Within DFT (r2SCAN), tetragonal CrRh9Ir2 (No. 123) is found to have an energy above hull of 22 meV/atom, a cohesive energy of 5.61 eV/atom, a states at Fermi level of 1.04 per eV per atom, an unenhanced Sommerfeld coefficient of 29.4 mJ/(mol K²), a density of 13.72 g/cm³ and a formation energy with spin-orbit coupling of -0.057 eV/atom.